Simulation summary

When rhombohedral As$_2$ClKO$_3$ in R3m is calculated with r2SCAN+rVV10, the net moment is 0.00 μB per atom.
We ran r2SCAN on cubic Laves phase CaNi$_2$ (remark: the magnetic order is undecided) and found that its net moment is 0.13 μB per atom.
When Li2Be2SiAs in P4mm is calculated with r2SCAN+rVV10, the net moment is 0.00 μB per atom.
When orthorhombic N$_3$NbO$_2$Ti$_2$ in Cmc2$_1$ is calculated with r2SCAN, the net moment is 0.00 μB per atom.